Simulation summary

| Formula | Symmetry | Theory | Density ρ [g/cm3] | Decomposition energy (negative if stable) [meV/atom] | E_coh per atom [eV atom⁻¹] |
|---|---|---|---|---|---|
| Cs2NpO4 | I4/mmm | DFT-r2SCAN | 6.58 | -104 | 5.14 |